BaIr$_2$O$_6$ (space group P4/m) | r2SCAN meta-GGA | cell volume per atom 12.9 Å³/atom